Calculated properties

| crystal | space group | functional | γel [mJ/(mol K²)] |
|---|---|---|---|
| BaLaV2O5 | P4/mmm | PBEsol+DMFT | 77.625 |